First-principles data

DFT-HSE06 gives N migration by the interstitial mechanism in BeO [P63mc] (wurtzite, charge -3) an E_mig for 3D diffusion of 2.91 eV.
DFT-r2SCAN predicts that migration of the Cl interstitial in rutile TiO2 (charge state +1) (remark: this method missed its lab check) has a migration barrier along [0 0 1] of 1.00 eV.
DFT-r2SCAN predicts that Mo migration by the interstitial mechanism in GaAs [F-43m] (zinc-blende, charge +2, unpaired electrons: 2) (remark: If the spin changes on the way, to 4 unpaired electrons, the barrier in r2SCAN could be as low as 1.17 eV; If the spin changes on the way, to 4 unpaired electrons, the barrier in HSE06 could be as low as 1.20 eV) has an E_mig for 3D diffusion of 1.45 eV.
DFT-r2SCAN predicts that vacancy-assisted diffusion of substitutional Sn on Al sites in corundum Al2O3 (charge state -2) (remark: 1 of the search's elastic bands or relaxations gave no result, which could hide a lower path) has a barrier to migration along the (0 0 1) plane of 2.40 eV, an energy of the highest-lying transition state in which the impurity atom moves of 1.93 eV and an Em (3D, upper bound) of 2.58 eV.
DFT-r2SCAN gives migration of the Sn interstitial in GaP (charge state 0) an E_mig for 3D diffusion of 1.08 eV.
RPA+ on HSE06's orbitals gives migration of the Ag interstitial in AlN (charge state +1) (remark: this method missed its lab check) a hopping barrier within the (0 0 1) plane of 1.02 eV.
HSE06 on a learned potential's paths gives migration of the S interstitial in BiSbS3 [Pnma, #62] (path: the easiest) a migration barrier of 0.71 eV.
r²SCAN on a learned potential's paths gives O vacancy migration in wolframite-type GaTaO4 (ion charge: -2, path: the easiest) a migration barrier of 1.31 eV.
RPA+ on HSE06's orbitals gives migration of the Cu interstitial in tetragonal SnO (charge state +1) (remark: this method missed its lab check) a hopping barrier within the (0 0 1) plane of 0.47 eV.
DFT-HSE06 predicts that migration of the Zn interstitial in bulk 2H-WSe2 (charge state 0) has a barrier to migration along the (0 0 1) plane of 1.10 eV.
DFT-r2SCAN predicts that F vacancy migration in rhombohedral YOF (charge state +1) (remark: not checked against measurements) has an Em (shortest jump, 2.58 Å) of 0.13 eV.
DFT-HSE06 predicts that migration of the Cr interstitial in 4H-SiC (charge state +1, unpaired electrons: 1) (remark: If the spin changes on the way, to 3 unpaired electrons, the barrier in r2SCAN could be as low as 3.01 eV; If the spin changes on the way, to 3 unpaired electrons, the barrier in HSE06 could be as low as 3.01 eV; If the spin changes on the way, to 5 unpaired electrons, the barrier in r2SCAN in the smaller cell could be as low as 3.12 eV) has a barrier to migration along the (0 0 1) plane of 3.40 eV.
CCSD(T) embedded in RPA+ predicts that migration of the F interstitial in zinc-blende BN (charge state -1) (remark: r2SCAN's barrier changed by -0.42 eV from the smaller supercell to the larger, so it may not be converged in the cell's size; r2SCAN's value in the smaller cell, where this and the later corrections are taken, differs from the larger cell's by 0.39 eV; this method missed its lab check) has a barrier to long-range migration in 3D of 1.15 eV.
RPA+ on HSE06's orbitals gives vacancy-assisted diffusion of substitutional Cl on S sites in bulk 2H-WS2 (charge state +1) (remark: At the highest saddle the closed shell isn't the lowest electronic state; The program warned of gap_may_close; this method missed its lab check) an Em (at least along [1 0 0]) of 3.18 eV.
DFT-r2SCAN gives vacancy-assisted diffusion of substitutional Hf on In sites in bixbyite In2O3 (charge state -2) an E_mig for 3D diffusion of 2.98 eV and an energy of the highest-lying transition state in which the impurity atom moves of 2.98 eV.
DFT-HSE06 gives migration of the Ge interstitial in AlAs (charge state +2) a barrier to long-range migration in 3D of 1.66 eV.